Calculated properties

DFT-HSE06 predicts that Bi3SbS6 (space group Cmc21) has a unit cell volume of 1087 Å³ and a number of formula units Z of 4.
r2SCAN+rVV10 predicts that Ag2ScAlTe4 (space group I-4) has a unit-cell volume of 509.3 Å³ and a number of formula units Z of 2.